SrZn2P2(0001) with a vanadium(111) overlayer / r2SCAN+rVV10 / shortest interatomic distance across the interface 2.50 Å / interface dipole Δ -0.21 eV